{"formula": "Rb2IF7", "sg": "C2/c, monoclinic", "xc": "HSE06", "theoretical bandgap [eV]": 4.96}
{"formula": "Cu4AlGaS6", "sg": "Cm, monoclinic", "xc": "r2SCAN", "formation enthalpy [eV per atom]": -0.68}
{"formula": "Ca2Pd3Ga4", "sg": "Cmce, orthorhombic", "xc": "r2SCAN", "spectral reflectance R(λ) at 450 nm [%]": 54, "spectral reflectance R(λ) at 550 nm [%]": 64, "spectral reflectance R(λ) at 633 nm [%]": 70, "spectral reflectance R(λ) at 650 nm [%]": 70}
{"formula": "BaRhZnIn", "sg": "R3m", "xc": "r2SCAN", "modulus of rigidity [GPa]": 15.0, "elastic modulus (E) [GPa]": 40.9, "Poisson coefficient": 0.37, "ρ_calc [g/cm3]": 6.66, "K [GPa]": 50.3, "universal anisotropy index A^U": 0.32}
{"formula": "Cu2Si", "sg": "Cmcm", "xc": "r2SCAN", "formation enthalpy [eV per atom]": 0.02}
{"formula": "Sc2Co21B6", "sg": "Fm-3m", "xc": "r2SCAN", "1D u_rms(Sc) at 0 K [Å]": 0.042, "1D u_rms(Co) at 0 K [Å]": 0.039, "1D u_rms(B) at 0 K [Å]": 0.060}
{"formula": "RbKFe4S6", "sg": "Amm2, orthorhombic", "xc": "r2SCAN", "4p orbital population per Rb atom (occupied states)": 6.0, "centroid of the occupied Rb 4p PDOS (E_VBM = 0) [eV]": -10.55, "3p orbital population per K atom (occupied states)": 6.0, "centroid of the occupied K 3p PDOS (E_VBM = 0) [eV]": -13.68, "3d orbital population per Fe atom (occupied states)": 6.4, "centroid of the occupied Fe 3d PDOS (E_VBM = 0) [eV]": -3.12}
{"formula": "Sb2OS2", "sg": "P4/nmm, tetragonal", "xc": "r²SCAN+rVV10", "formation enthalpy [eV per atom]": -0.63}
{"formula": "Rb3Sc3HfSe8", "sg": "R-3m, rhombohedral", "xc": "r²SCAN+rVV10", "hole effective mass in the ab plane [m₀]": 0.39, "c-axis hole effective mass [m₀]": 10}
{"formula": "FrLi3S2", "sg": "P-3m1, trigonal", "xc": "r²SCAN+D4+SOC", "volume per atom [Å³ per atom]": 32.8}
{"formula": "Zr2TiS2Se4", "sg": "P3m1", "xc": "r²SCAN+rVV10", "theoretical bandgap [eV]": 0.26}
{"formula": "β-GaO(OH)", "xc": "r2SCAN", "second-order elastic constant C44 [GPa]": 130, "second-order elastic constant C55 [GPa]": 88.5, "second-order elastic constant C66 [GPa]": 83.0}
{"formula": "ordered Cu7In0.5Ga0.5", "sg": "P4/mmm, tetragonal", "xc": "r2SCAN", "spectral reflectance R(λ) at 450 nm [%]": 49, "spectral reflectance R(λ) at 550 nm [%]": 69, "spectral reflectance R(λ) at 633 nm [%]": 83, "spectral reflectance R(λ) at 650 nm [%]": 86}
{"formula": "Sr2Au3InGe4", "sg": "P-4m2", "xc": "r2SCAN", "optical absorption per unit volume of a small spherical particle in water between 400 and 700 nm [μm²/μm³]": 17, "optical absorption per unit volume of a small spherical particle in water between 700 and 1350 nm [μm²/μm³]": 7.3}
{"formula": "W3Ru", "sg": "Immm", "xc": "PBEsol", "remark": "without LO-TO splitting", "highest optical phonon frequency at Γ [cm-1]": 214}
{"formula": "Tl3CrF6", "sg": "P2_1/c, monoclinic", "xc": "r²SCAN+U", "mean atomic spin moment of chromium including its induced spin density [μB]": 3}
{"formula": "alphaII-VO(PO4)", "case": "N incorporated on the O sublattice, Wyck. 2c, x/a = 0.25, y/b = 0.25, z/c = 0.75", "xc": "r²SCAN+rVV10 with HSE06 band edges", "no-phonon line energy for electron trapping by the defect in charge state 0 [eV]": 1.88}
{"formula": "diamond (100)–Y2Au interface", "xc": "r²SCAN with HSE06 band edges", "remark": "this method failed its lab check", "n-type SBH [eV]": 4.39, "p-type SBH [eV]": 0.91}
{"formula": "VTiSn2C4", "sg": "P3m1, trigonal", "xc": "PET-OMat-S (machine-learned potential)", "K0 [GPa]": 138}
{"formula": "ScZrCu6", "sg": "Pmm2", "xc": "r2SCAN", "Vzz at the Sc nucleus [×10²¹ V/m²]": 1.54, "asymmetry parameter of the electric field gradient at Sc": 0.20, "magnitude of CQ(Sc) [MHz]": 8.18, "highest zero-field quadrupole resonance frequency of the Sc nuclei [MHz]": 1.74, "Vzz at the Zr nucleus [×10²¹ V/m²]": 4.19, "asymmetry parameter of the electric field gradient at Zr": 0.34}
{"formula": "Ge0.75Si0.25/Sn0.125Si0.875 heterojunction, (001) orientation, at the in-plane lattice constant of Si", "xc": "HSE06 + spin-orbit coupling", "ΔEc (Sn0.125Si0.875 relative to Ge0.75Si0.25) [eV]": -0.301, "ΔEv (Ge0.75Si0.25 relative to Sn0.125Si0.875) [eV]": 0.292, "theoretical band gap Eg of Ge0.75Si0.25 [eV]": 0.608, "theoretical band gap Eg of Sn0.125Si0.875 [eV]": 0.600}
{"formula": "Sc2IrPt3Sn4", "sg": "P-4m2, tetragonal", "case": "Ir-193 Moessbauer spectrometry", "xc": "r2SCAN", "isomer shift (IS) at the Ir site relative to Ir metal [mm/s]": -0.95}
{"formula": "VO2", "sg": "I4/m, tetragonal", "xc": "r²SCAN+U", "spin splitting between the valence band edges [eV]": 1.55, "opposite-spin conduction band edge above the CBM [eV]": 0.82}
{"formula": "Ti3TaGa2N2", "sg": "P3m1, trigonal", "xc": "r2SCAN", "K0 [GPa]": 186}
{"formula": "W2Co5Ir", "sg": "Amm2, orthorhombic", "xc": "r2SCAN", "closest W–Co contact distance [Å]": 2.49, "minimum Co–Co interatomic distance [Å]": 2.51, "closest Co–Ir contact distance [Å]": 2.51}
{"formula": "Au3InSn2", "sg": "P4mm, tetragonal", "xc": "rev-vdW-DF2", "formation enthalpy [eV per atom]": -0.08}
{"formula": "Bi3NbO5", "sg": "Pca2_1, orthorhombic", "xc": "r²SCAN+rVV10", "formation enthalpy [eV per atom]": -1.72}
{"formula": "Cs2UO2Br4", "sg": "P2_1/c, monoclinic", "case": "at 300 kelvin", "xc": "r²SCAN+rVV10", "median mean free path (MFP) of heat-conducting phonons [nm]": 5.7, "median lifetime of the phonons responsible for heat conduction [ps]": 4.3}
{"formula": "Sc12Co5Al", "sg": "Immm, orthorhombic", "xc": "r2SCAN", "average QTAIM charge of Sc [e]": 1.19, "average QTAIM charge of Co [e]": -2.36, "average QTAIM charge of Al [e]": -2.54}
{"formula": "wurtzite MgTe", "case": "holes", "xc": "r²SCAN + spin-orbit coupling", "thermoelectric power at 600 K and a carrier density of 1e+18 cm⁻³ [uV/K]": 647, "thermoelectric power at 600 K and a carrier density of 1e+19 cm⁻³ [uV/K]": 449, "thermoelectric power at 600 K and a carrier density of 1e+20 cm⁻³ [uV/K]": 255, "thermoelectric power at 600 K and a carrier density of 1e+21 cm⁻³ [uV/K]": 94}
{"formula": "Rb4PrHo3Se8", "sg": "R-3m, rhombohedral", "xc": "r²SCAN+rVV10", "hole effective mass in the ab plane [m₀]": 0.51, "c-axis hole effective mass [m₀]": 3.3}
{"formula": "TiPd", "case": "(010) surface slab, approximately 11 Å thick, indexed in the unit cell of the ordered structure", "xc": "r2SCAN", "DOS within ~0.2 eV of EF [states/eV per atom]": 1.217}